Crystal; Symmetry; Theory; Sommerfeld constant from r2SCAN with any spin-orbit coupling correction included [mJ/(mol K²)]
Rh3Se8; R-3; r²SCAN with the coupling to phonons; 8.79